{"compound": "B20 rhodium germanide", "space_group": "P2₁3", "method": "PBEsol", "volume of the conventional unit cell [Å³]": 113.8, "number of atoms in the cell": 8}
{"compound": "ordered CSi₀.₅Ge₂.₅", "space_group": "Pm", "method": "PBEsol", "unit cell volume [Å³]": 132.1, "number of atoms in the cell": 8}